Calculated properties

A Sn-for-As substitution (Sn(As)) (site 2 of 4) in Ga₈P₃As₄Sb [Pm, #6] (1 in 8) was studied in HSE06 (remark: doubtful: it includes the strain energy of another functional's geometry), where its substitution energy equals 2.04 eV.
Within HSE06, ZrGeO4 [I-4m2] (on the lattice of ZrSnO4) is found to have a calculated band gap E_g of 3.82 eV.
Within PET-OMat-S+D3(BJ) (machine-learned potential), Zn₃BeS₂TeSe [Amm2, #38] is found to have a ΔH_f of -0.69 eV/atom.
ZnCd₃SeTe₃ [R3m, #160] (-2.25% biaxial strain in the (10-10) plane, other dimensions held) was studied in SevenNet-0 (machine-learned potential), where its lowest zone-center optical phonon frequency (negative if imaginary) equals 21.12 1/cm.
Ru substituting for Sr (17-fold site) in beta-Sr2SiO4 [P21/c] (1 in 8) was studied in PBEsol+DMFT, where its largest paramagnetic-state d-shell local moment at long times equals 3.731 μB and its maximum instantaneous local moment of a d shell equals 3.765 μB.
Within MACE-MPA-0+D3(BJ) (machine-learned potential), Bi₂CuAgO₂S₂ [P4̄m2, #115] is found to have an average volume per atom of 16.6 A^3/atom.
Within PBEsol+DMFT at 600 K with J = 0.9 eV and a fixed double counting, FeMnB₂ [Amm2, #38] (j: 0.9, double counting: fixed, bands: pbesol, kelvin: 600) is found to have a DMFT magnetic-ion character of the band-edge states (lesser of the two edge values, 0 if there is no gap or a broad band defines it) of 0.00 %.
Within r2SCAN, magnesium metavanadate [C2/c, #15] (at 600 K) is found to have a lattice contribution to the thermal conductivity parallel to a of 1.8 W/(m K), a κ_ph ∥ b of 1.7 W/(m K) and a lattice thermal conductivity along the c axis of 2.7 W/(m K).
Ag2AuTlTiSe4 [P-42m] (on the lattice of Ag2AuTlTiS4) was studied in r2SCAN (remark: without LO-TO splitting), where its highest Γ-point phonon frequency equals 328 1/cm.
Within r2SCAN, PtLaSi [I4₁md, #109] is found to have a lowest zone-center optical phonon frequency (negative if imaginary) of 68.38 1/cm.
Within r2SCAN and r2SCAN+rVV10, In₂Se₅ [Cc, #9] (remark: signs depend on the cell's orientation) is found to have a r42 of -0.52 pm/V, a r13 of 0.49 pm/V, a r33 of 0.26 pm/V and a r51 of 0.12 pm/V.
In₄PdNi₃Sr₄ [Pm, #6] was studied in PBEsol, where its average volume per atom equals 22.9 A^3/atom.